{"formula": "cubic perovskite strontium metasilicate", "case": "under an applied pressure of 15 GPa", "xc": "SG4", "remark": "without LO-TO splitting", "ω_max(Γ) [cm⁻¹]": 711}
{"formula": "SrZn2N2 (strontium zinc nitride)", "sg": "P-3m1", "xc": "DFT-r2SCAN", "average volume per atom [Å^3/atom]": 13.4}
{"formula": "MgCd3Zn3Te7 (magnesium cadmium zinc telluride)", "sg": "R3m", "xc": "DFT-PBEsol", "average volume per atom [Å^3/atom]": 31.3}
{"formula": "YCo4B (yttrium cobalt boride)", "sg": "P6/mmm", "xc": "DFT-r2SCAN", "B local moment [μB]": -0.08}